First-principles data

1. V$_{2}$Cr$_{2}$InTe$_{8}$ (space group Imm2, orthorhombic): r2SCAN+rVV10 Fermi-level DOS including spin-orbit effects 0.23 per eV per atom
2. In$_{2}$BaO$_{4}$ (space group P2$_{1}$/m, monoclinic), hole transport: HSE06 with spin–orbit coupling maximum power factor divided by relaxation time at room temperature 25 ×10¹⁰ W/(m K² s), maximum power factor divided by relaxation time at 600 K 38 ×10¹⁰ W/(m K² s), maximum power factor divided by relaxation time at 900 K 42 ×10¹⁰ W/(m K² s)
3. CrCsGe$_{2}$Br$_{8}$ (space group P$\bar{3}$, trigonal): HSE06 calculated minimum direct energy gap 2.53 eV
4. VCu$_{3}$Te$_{3}$S (space group R3m, rhombohedral), Mo substitutional on vanadium: r2SCAN with HSE06 band edges (remark: further charges may be stable) E$_{ZPL}$ (hole capture, initial charge 0) 0.56 eV, reorganization energy for hole capture by the q = 0 defect 0.04 eV, peak emission energy E$_{em}$ for hole capture at charge 0 (if radiative) 0.52 eV, full width at half maximum of the emission band at room temperature for hole capture at charge 0 0.11 eV
5. MnSeO$_{3}$ (space group Pnma, orthorhombic): r2SCAN+U largest spin magnetic moment in an atom-centered sphere 4.27 μB, average spin splitting in the highest 1 eV of occupied states 0.011 eV, mean spin-splitting energy over the first 1 eV of the unoccupied bands 0.036 eV, min E(other magnetic orders) − min E(altermagnetic orders) 2.6 meV per magnetic atom [lab value: ordered moment = 4.64 μB (perovskite, for Mn, 2.6 K, neutron powder diffraction)]
6. Rh6IrPd (space group C2/m): r2SCAN imaginary part of the interband dielectric function at 3 eV 15, imaginary part of the interband dielectric function at 5 eV 4.1
7. CuLaAs$_{2}$ (space group Fmm2, orthorhombic): r2SCAN electronic DOS at the Fermi energy 0.17 per eV per atom
8. PdNiCa (space group Imma, orthorhombic): r2SCAN width of the energy range where the principal components of Re ε differ in sign 0.00 eV, mean imaginary part of the interband dielectric function from 800 to 2500 nm 39
9. C$_{10}$H$_{10}$CoI (space group Cmcm, orthorhombic): r2SCAN+rVV10 shifted to the HSE06 gap long-wavelength refractive index 1.88, electronic part of the relative permittivity (ε$_{el}$) 3.53, refractive index at 589 nm 1.94, birefringence Δn at long wavelengths 0.246, birefringence at 589 nm 0.336, V-number 15
10. Fe$_{2}$PbKBr$_{8}$ (space group C2/m, monoclinic): r2SCAN+U+rVV10 convex hull distance ΔE$_{hull}$ 95 meV per atom, calculated density 4.05 g/cm^3, formation energy E$_{f}$ calculated with spin–orbit coupling (SOC) -0.916 eV per atom
11. CrLaPoO$_{6}$ (space group P$\bar{3}$1c, trigonal): r2SCAN shifted to the HSE06 gap long-wavelength refractive index 2.35, electronic part of the relative permittivity (ε$_{el}$) 5.53, refractive index at 589 nm 2.97, birefringence Δn at long wavelengths 0.466, birefringence at 589 nm 1.189, photon energy at which the direct absorption coefficient reaches 1 μm⁻¹ 2.18 eV
12. Ni$_{3}$Cs$_{2}$S$_{4}$ (space group P6$_{3}$/mmc, hexagonal), N substitutional on S, 4e site, x = 0, y = 0, z = 0.15, in the growth limit that most favours the defect: r2SCAN+rVV10 with HSE06 band edges formation energy at the VBM for charge state +1 1.77 eV, formation energy at the VBM for charge state 0 2.24 eV, formation energy at the VBM for charge state -1 3.67 eV
13. Zn$_{2}$Au$_{2}$Pd (space group R$\bar{3}$m, rhombohedral): r2SCAN (remark: doubtful: two programs disagree under PBEsol) refractive index at 193 nm 1.368
14. calcite (CaCO$_{3}$): rSCAN calculated bandgap energy 5.69 eV
15. Y$_{2}$O$_{3}$ glass, interstitial F atom, site-averaged, electron reservoir at the VBM and atomic reservoir of F$_{2}$ molecules: HSE06 (remark: this method failed its lab check; a learned potential made the glass; the carrier often lies away from the defect) E$_{form}$ for charge state 0 -2.05 eV
16. ordered In$_{0.75}$Ga$_{0.25}$N (space group Cm, monoclinic), electrons as charge carriers: r2SCAN with spin–orbit coupling (remark: The undoped crystal's own electrons and holes change the coefficient by 10 μV/K or more up to 10¹⁸ per cm³ at 600 K and up to 10¹⁸ at 900 K, and the second set's often at heavier doping and lower temperature too. Those values hang on the gap, and on giving electrons and holes the same relaxation time. r2SCAN usually makes a gap too narrow. HSE06 gives these bands a gap of 1.02 eV) thermopower at room temperature for a doping level of 1e+18 cm⁻³ -142 μV/K, thermopower at room temperature for a doping level of 1e+19 cm⁻³ -48 μV/K